First-principles data

Formula & Symmetry & Method & Result \\
\hline
Mg2TeSe & R-3m & r2SCAN meta-GGA & hole effective mass in the ab plane 0.44 m_e; hole eff. mass (c direction) 6.3 m_e \\
Pd5Pt4Ga4 & I4/m & r2SCAN meta-GGA & intensity reflection coefficient at 450 nm 48 %; intensity reflection coefficient at 550 nm 56 %; intensity reflection coefficient at 633 nm 60 %; intensity reflection coefficient at 650 nm 60 % \\